crystal & symmetry & theory & result \\
\hline
Mg3TiTa3N8 & R-3m & DFT-r2SCAN & elastic tensor component C$_{11}$ 507 GPa; elastic tensor component C$_{12}$ 115 GPa; elastic tensor component C$_{13}$ 75.4 GPa; elastic tensor component C$_{33}$ 336 GPa; elastic tensor component C$_{44}$ 102 GPa; elastic tensor component C$_{14}$ 11.1 GPa \\
Mo3Mn3B8 & Pmm2 & DFT-r2SCAN & elastic tensor component C$_{44}$ 193 GPa; elastic tensor component C$_{55}$ 206 GPa; elastic tensor component C$_{66}$ 216 GPa \\
Cu(HSeO$_{3}$)$_{2}$ & P2$_{1}$/c & DFT-r2SCAN & elastic tensor component C$_{11}$ 55.3 GPa; elastic tensor component C$_{12}$ 28.6 GPa; elastic tensor component C$_{13}$ 22.5 GPa; elastic tensor component C$_{22}$ 79.9 GPa; elastic tensor component C$_{23}$ 36.5 GPa; elastic tensor component C$_{33}$ 47.2 GPa \\
InGeTe3 & P-31m & r2SCAN+rVV10 & elastic tensor component C$_{11}$ 78.4 GPa; elastic tensor component C$_{12}$ 25.5 GPa; elastic tensor component C$_{13}$ 10.2 GPa; elastic tensor component C$_{33}$ 28.2 GPa; elastic tensor component C$_{44}$ 8.4 GPa; elastic tensor component C$_{15}$ 2.2 GPa \\
AgP$_{3}$Se$_{6}$ & C2 & r2SCAN+rVV10 and r2SCAN & elastic tensor component C$_{46}$ 1.2 GPa \\
Ti$_{4}$Co$_{7}$Sn$_{6}$ & R$\bar{3}$m & DFT-r2SCAN & elastic tensor component C$_{11}$ 214 GPa; elastic tensor component C$_{12}$ 85.8 GPa; elastic tensor component C$_{13}$ 81.8 GPa; elastic tensor component C$_{33}$ 169 GPa; elastic tensor component C$_{44}$ 62.6 GPa; elastic tensor component C$_{14}$ 9.5 GPa \\
Sc$_{3}$MnPd$_{2}$ & Pmmm & DFT-r2SCAN & elastic tensor component C$_{44}$ 38.9 GPa; elastic tensor component C$_{55}$ 46.5 GPa; elastic tensor component C$_{66}$ 49.1 GPa \\
SrScSi$_{4}$N$_{7}$ & P6$_{3}$mc & DFT-r2SCAN & elastic tensor component C$_{11}$ 377 GPa; elastic tensor component C$_{12}$ 115 GPa; elastic tensor component C$_{13}$ 94.9 GPa; elastic tensor component C$_{33}$ 408 GPa; elastic tensor component C$_{44}$ 123 GPa \\
AgV$_{4}$S$_{8}$ & Pm & r2SCAN+rVV10 & elastic tensor component C$_{44}$ 13.6 GPa; elastic tensor component C$_{55}$ 9.9 GPa; elastic tensor component C$_{66}$ 61.1 GPa; elastic tensor component C$_{15}$ 2.6 GPa; elastic tensor component C$_{25}$ -3.0 GPa; elastic tensor component C$_{35}$ 0.4 GPa \\
Ag5SbSe4 & Immm & DFT-r2SCAN & elastic tensor component C$_{11}$ 75.6 GPa; elastic tensor component C$_{12}$ 48.4 GPa; elastic tensor component C$_{13}$ 40.0 GPa; elastic tensor component C$_{22}$ 82.1 GPa; elastic tensor component C$_{23}$ 45.3 GPa; elastic tensor component C$_{33}$ 108 GPa \\
MgIr2Ga & P4/mmm & DFT-r2SCAN & elastic tensor component C$_{11}$ 360 GPa; elastic tensor component C$_{12}$ 119 GPa; elastic tensor component C$_{13}$ 144 GPa; elastic tensor component C$_{33}$ 334 GPa; elastic tensor component C$_{44}$ 120 GPa; elastic tensor component C$_{66}$ 96.4 GPa \\
orthorhombic B$_2$CuTi$_2$ & Cmmm & DFT-r2SCAN & elastic tensor component C$_{11}$ 456 GPa; elastic tensor component C$_{12}$ 77.2 GPa; elastic tensor component C$_{13}$ 112 GPa; elastic tensor component C$_{22}$ 323 GPa; elastic tensor component C$_{23}$ 140 GPa; elastic tensor component C$_{33}$ 336 GPa \\
LaPt$_{2}$Sb$_{2}$ & P2$_{1}$/m & DFT-r2SCAN & elastic tensor component C$_{44}$ 37.4 GPa; elastic tensor component C$_{55}$ 34.8 GPa; elastic tensor component C$_{66}$ 30.6 GPa; elastic tensor component C$_{15}$ 7.2 GPa; elastic tensor component C$_{25}$ -5.9 GPa; elastic tensor component C$_{35}$ 1.3 GPa \\
La$_{2}$IrGa$_{2}$ & C2/m & DFT-r2SCAN & elastic tensor component C$_{11}$ 93.1 GPa; elastic tensor component C$_{12}$ 59.6 GPa; elastic tensor component C$_{13}$ 44.8 GPa; elastic tensor component C$_{22}$ 86.9 GPa; elastic tensor component C$_{23}$ 66.8 GPa; elastic tensor component C$_{33}$ 102 GPa \\
V$_{6}$O$_{5}$F$_{19}$ & P1 & r2SCAN+U+rVV10 & elastic tensor component C$_{24}$ -0.1 GPa; elastic tensor component C$_{25}$ 0.0 GPa; elastic tensor component C$_{26}$ -16.9 GPa; elastic tensor component C$_{34}$ -0.1 GPa; elastic tensor component C$_{35}$ 0.3 GPa; elastic tensor component C$_{36}$ -0.5 GPa \\
Co$_{2}$ScSnO$_{6}$ & R3 & r2SCAN+U and HSE06 & elastic tensor component C$_{15}$ 0.0 GPa \\
Ti2Ni2Sn & P42/mnm & DFT-r2SCAN & elastic tensor component C$_{11}$ 266 GPa; elastic tensor component C$_{12}$ 114 GPa; elastic tensor component C$_{13}$ 100 GPa; elastic tensor component C$_{33}$ 260 GPa; elastic tensor component C$_{44}$ 80.0 GPa; elastic tensor component C$_{66}$ 78.6 GPa \\
AgNbF$_{6}$ & P4$_{2}$/mcm & DFT-r2SCAN & elastic tensor component C$_{11}$ 54.6 GPa; elastic tensor component C$_{12}$ 38.0 GPa; elastic tensor component C$_{13}$ 32.4 GPa; elastic tensor component C$_{33}$ 52.0 GPa; elastic tensor component C$_{44}$ 1.0 GPa; elastic tensor component C$_{66}$ 8.2 GPa \\
Cu$_{6}$AuZn$_{2}$ & C2/m & DFT-r2SCAN & elastic tensor component C$_{46}$ -1.0 GPa \\
Sc2Ti4O9 & Cc & r2SCAN+U & elastic tensor component C$_{11}$ 313 GPa; elastic tensor component C$_{12}$ 155 GPa; elastic tensor component C$_{13}$ 143 GPa; elastic tensor component C$_{22}$ 314 GPa; elastic tensor component C$_{23}$ 137 GPa; elastic tensor component C$_{33}$ 253 GPa \\
AgBi$_{2}$S$_{3}$F & P2$_{1}$/m & DFT-r2SCAN & elastic tensor component C$_{11}$ 61.1 GPa; elastic tensor component C$_{12}$ 40.8 GPa; elastic tensor component C$_{13}$ 40.4 GPa; elastic tensor component C$_{22}$ 96.3 GPa; elastic tensor component C$_{23}$ 29.9 GPa; elastic tensor component C$_{33}$ 39.1 GPa \\
LaIr$_{3}$Cu$_{2}$ & P6/mmm & DFT-r2SCAN & elastic tensor component C$_{11}$ 306 GPa; elastic tensor component C$_{12}$ 167 GPa; elastic tensor component C$_{13}$ 123 GPa; elastic tensor component C$_{33}$ 301 GPa; elastic tensor component C$_{44}$ 80.4 GPa \\
Ni$_{4}$Zn$_{3}$Ga$_{2}$ & C2/m & DFT-r2SCAN & elastic tensor component C$_{44}$ 69.1 GPa; elastic tensor component C$_{55}$ 52.4 GPa; elastic tensor component C$_{66}$ 99.0 GPa; elastic tensor component C$_{15}$ 42.6 GPa; elastic tensor component C$_{25}$ -28.6 GPa; elastic tensor component C$_{35}$ -13.1 GPa \\
orthorhombic CdP$_{2}$ & - & DFT-r2SCAN & elastic tensor component C$_{11}$ 107 GPa; elastic tensor component C$_{12}$ 47.6 GPa; elastic tensor component C$_{13}$ 44.4 GPa; elastic tensor component C$_{22}$ 91.5 GPa; elastic tensor component C$_{23}$ 45.2 GPa; elastic tensor component C$_{33}$ 88.8 GPa \\